Calculated properties

## In4HgP4S (space group R3m), O on the P site, site 3a at 0 0 0.05, in the growth that favours it most
r2SCAN+rVV10 with HSE06 band edges results
defect formation energy E^f for a mid-gap Fermi level: 1.84 eV

## inverse spinel SnMg2O4 (space group Imma), H at an interstitial site, in the growth that favours it most
r2SCAN with HSE06 band edges results
remark: further charges may be stable
defect formation energy E^f for a mid-gap Fermi level: 0.27 eV

## Ga2Ba4O7 (space group P21/c), interstitial O, in the growth that favours it most
r2SCAN with HSE06 band edges results
remark: further charges may be stable
defect formation energy E^f for a mid-gap Fermi level: 0.45 eV

## Sb2S3 (space group P-1), P on the S site, site 2i at 0.28 0.43 0.61, in the growth that favours it most
r2SCAN+rVV10 with HSE06 band edges results
defect formation energy E^f for a mid-gap Fermi level: 1.24 eV

## C8H7KO2S (space group P21/c), F on the O site, site 4e at 0.1 0.06 0.66, in equilibrium with the phases into which the crystal would decompose
r2SCAN+rVV10 with HSE06 band edges results
remark: further charges may be stable
defect formation energy E^f for a mid-gap Fermi level: 2.04 eV

## 3C-SiC, H at an interstitial site, in the growth that favours it most
r2SCAN with HSE06 band edges results
defect formation energy E^f for a mid-gap Fermi level: 2.40 eV

## ordered LiTa0.75Nb0.25O3 (space group R3), Mg on the Li site, site 3a at 0 0 0.75, in the growth that favours it most
r2SCAN with HSE06 band edges results
remark: further charges may be stable
defect formation energy E^f for a mid-gap Fermi level: -1.29 eV

## tungstenite (WS2) (space group P63/mmc), interstitial W, in the growth that favours it most
r2SCAN+rVV10 with HSE06 band edges results
defect formation energy E^f for a mid-gap Fermi level: 5.96 eV